formula	space group	case	theory	result
mercury gallium selenide HgGa2Se2	R-3m	-	ensemble Monte Carlo (on r²SCAN's valleys corrected by HSE06)	electron drift velocity v_d at E = 100 kV/cm 0.58 10⁷ cm/s
zinc-blende scandium phosphide	-	bands: hse06, direction: fastest, kelvin: 300, field: 100, length: 50	ensemble Monte Carlo (on r²SCAN's valleys corrected by HSE06)	electron drift velocity v_d at E = 100 kV/cm 0.28 10⁷ cm/s; average carrier energy for electrons under a 100 kV/cm applied field 0.044 eV; average electron velocity over the first 50 nm at 100 kV/cm 0.27 10⁷ cm/s; electron drift mobility in the field direction from Monte Carlo simulation 37 cm²/Vs